Ce_Mg in Ga2MgGeN4 (I-42m, No. 121) was studied in r2SCAN with HSE06 band edges (remark: further charges may be stable), where its zero phonon line (electron capture at charge +2) equals 1.81 eV, its relaxation energy (electron capture at charge +2) equals 0.43 eV and its emission peak if radiative (electron capture at charge +2) equals 1.39 eV. Na2CN2 (disodium cyanamide) (C2/m, No. 12) was studied in r2SCAN meta-GGA, where its volume equals 12.7 Å³ per atom. KNiAu3C6N6 (P312, No. 149) was studied in r2SCAN meta-GGA, where its energy above hull equals 228 meV/atom, its cohesive energy equals 5.17 eV/atom, its density equals 4.55 g/cm³ and its formation energy with spin-orbit coupling equals 0.133 eV/atom. PbTaSe2 (P-6m2) was studied in r2SCAN meta-GGA, where its resistivity times mean free path along worst axis equals 52.2 ×10⁻¹⁶ Ω m².